Simulation summary

According to r²SCAN, AuInSn (space group #216) has a unit cell volume of 292.7 Å³, a number of formula units Z of 4 and a volume per atom of 24.39 Å³.